Computed values

crystal, space group, case, method, remark, result
RbAmPS₄, P2₁/m, -, r2SCAN+rVV10, -, calculated VBM–CBM gap 0.37 eV
InP, -, H–S defect pair (Hᵢ–S_P), HSE06, -, (2+/0) defect level above the top of the valence band 0.83 eV; (2+/0) defect level below the bottom of the conduction band 0.52 eV
Ga4Se3S, P63mc, carriers: electrons, "HSE06 with spin-orbit coupling where it matters, over all directions", -, electron effective mass 0.42 mₑ
Tl3Pm2YSe6, C2/m, -, r2SCAN+rVV10, 4f levels left out, calculated VBM–CBM gap 1.37 eV
NdPt₂(111) on Sc₂Si₂O₇(110), -, -, r2SCAN+rVV10, -, shortest interatomic distance across the interface 2.25 Å; interface dipole potential -0.08 eV
NbCrNi₆, Pmm2, -, r²SCAN, -, Fermi-level DOS projected onto Nb 4d orbitals (per eV per Nb atom) 0.43; Fermi-level DOS projected onto Cr 3d orbitals (per eV per Cr atom) 1.11; Fermi-level DOS projected onto Ni 3d orbitals (per eV per Ni atom) 0.57
Sr₄NpN₄, C2/m, -, r2SCAN+rVV10, -, distance to the convex hull 13 meV/atom; crystal binding energy relative to isolated atoms 4.64 eV per atom; calculated density 5.34 g/cm³; heat of formation with spin-orbit effects included -1.125 eV per atom
Y₂PtIn, P4/mmm, -, PBEsol, -, lowest zone-center optical phonon frequency (negative if imaginary) 72.01 cm-1